| Crystal | Space group | Functional | Unit-cell volume (Z = 2) [Å³] |
|---|---|---|---|
| YNiSb | P63/mmc | PET-OMat-S (machine-learned potential) | 126.7 |